First-principles data

compound; symmetry; theory; result
LiPrGe2; Pnma; DFT-r2SCAN; "volume of the unit cell 338.1 Å³; number of atoms in the cell 16"
Na2Zn2W3O12; P1; DFT-r2SCAN; "volume of the unit cell 285.0 Å³; number of atoms in the cell 19"
Ba2N; R-3m; vdW-DF3-opt2; "volume of the unit cell (hexagonal axes) 305.6 Å³; number of atoms in the cell 9"
Au₃Pd₂Ca₂; C2/m; PET-OMat-S (machine-learned potential); "volume of the unit cell 291.1 Å³; number of atoms in the cell 14; volume per atom 20.80 Å³"
Tb6CoBi2; P-62m; DFT-r2SCAN; volume of the unit cell (9 atoms) 251.9 Å³
Pb₃C₂Ge; P6₃mc; PET-OMat-S (machine-learned potential); "volume of the unit cell 282.5 Å³; number of atoms in the cell 12"
Ba₄SbP₂; I-42d; r2SCAN+rVV10; volume of the unit cell (28 atoms) 992.6 Å³
rutile VO2; P42/mnm; DFT-PBEsol; volume of the unit cell (Z = 2) 57.84 Å³
AlCuNi₆; P4/mmm; DFT-r2SCAN; "volume of the unit cell 86.80 Å³; number of formula units Z 1; volume per atom 10.85 Å³"
Er(ClO4)3·H2O; P-1; DFT-r2SCAN; "volume of the unit cell 472.0 Å³; number of formula units Z 2; volume per atom 12.42 Å³"
tetradymite (Te₂Bi₂S); -; HSE06+D3; "volume of the unit cell (hexagonal axes) 471.6 Å³; number of formula units Z 3"
NaTl3F6; Fm-3m; DFT-r2SCAN; volume of the unit cell (40 atoms) 675.2 Å³
ordered InAs₀.₆Sb₀.₄; R3m; DFT-PBE; "volume of the unit cell (hexagonal axes) 970.4 Å³; number of atoms in the cell 30"
CoPtNiAl3; Amm2; SevenNet-l3i5 (machine-learned potential); volume of the unit cell (12 atoms) 154.8 Å³
HgMgSiGeP₄; I-4; AM05; "volume of the unit cell 345.5 Å³; number of atoms in the cell 16"
NpON; P4/nmm; DFT-r2SCAN; "volume of the unit cell 75.42 Å³; number of formula units Z 2"